First-principles data

With r2SCAN, we obtain for NaSrYWO6 [F-43m] a magnetic moment per formula unit of 0.00 μB.